Simulation summary

| formula | symmetry | system | functional | remark | electronic DOS in a window of about ±0.4 eV centered on the Fermi energy [states/eV per atom] |
|---|---|---|---|---|---|
| CsCl-type CoGa | - | Na substituting for Co, 1 in 16 | r2SCAN meta-GGA | doubtful: the cells may be in different spin or electronic states, so their differences needn't come from the stated change | 0.485 |
| Ta3Ag | P4/mmm | - | r2SCAN meta-GGA | - | 0.846 |
| trigonal Pd₂AuTe₆ | P3̄1m | V_Te⁰ center, 27-atom supercell | SOGGA11 | doubtful: the cells may differ in a second way, such as a distortion that only some of them made, so their differences needn't come from the stated change | 0.477 |
| orthorhombic Ti₃B₃N | Cmcm | - | HISS | - | 0.216 |